Computed values

compound	space group	system	method	result
W3VSe8	P-6m2	+1.6% biaxial strain parallel to (10-10)	PBEsol+DMFT	Sommerfeld parameter γ 15.47 mJ/(mol K²)
Ti5NbC3	C2/m	-	r²SCAN+DMFT at 600 K with a fixed double counting	minimum of the magnetic-ion character at the VBM and at the CBM (DMFT, 0 if gapless or if the gap is set by a wide band) 0.00 %; electronic heat capacity coefficient by DMFT 13.23 mJ/(mol K²)
RuI3 (ruthenium(III) iodide)	R-3	freestanding sheet, 1 monolayer	PBEsol+DMFT	Sommerfeld parameter γ 31.048 mJ/(mol K²)
MoFePt4	C2/m	-	r²SCAN	energy above the ground-state hull 42 meV/atom; cohesive energy Ec 5.81 eV per atom; electronic density of states at the Fermi level N(EF) 0.54 per eV per atom; bare electronic specific heat coefficient γ 7.62 mJ/(mol K²); mass per unit volume 17.42 g/cm3; formation enthalpy with spin-orbit coupling -0.290 eV per atom
Hf6Co2Pt	Immm	-	r²SCAN	energy above the ground-state hull 55 meV/atom; cohesive energy Ec 6.33 eV per atom; electronic density of states at the Fermi level N(EF) 0.63 per eV per atom; bare electronic specific heat coefficient γ 13.41 mJ/(mol K²); mass per unit volume 13.74 g/cm3; formation enthalpy with spin-orbit coupling -0.420 eV per atom
RhIr2Pd	R-3m	-	r²SCAN	energy above the ground-state hull 67 meV/atom; cohesive energy Ec 5.90 eV per atom; electronic density of states at the Fermi level N(EF) 1.24 per eV per atom; bare electronic specific heat coefficient γ 11.68 mJ/(mol K²); mass per unit volume 17.34 g/cm3; formation enthalpy with spin-orbit coupling 0.032 eV per atom
Ca2NiPdSn4	Amm2	-	r²SCAN	energy above the ground-state hull 10 meV/atom; cohesive energy Ec 3.82 eV per atom; electronic density of states at the Fermi level N(EF) 0.33 per eV per atom; bare electronic specific heat coefficient γ 6.24 mJ/(mol K²); mass per unit volume 6.65 g/cm3; formation enthalpy with spin-orbit coupling -0.573 eV per atom
GaTiSbO6	P42nm	-	r²SCAN	phonon entropy at 50 K 5.4 J/(mol K); phonon entropy at 100 K 27.0 J/(mol K); phonon entropy at 200 K 87.3 J/(mol K); phonon entropy at 298 K 144.9 J/(mol K); phonon entropy at 600 K 275.4 J/(mol K); phonon entropy at 1000 K 384.3 J/(mol K)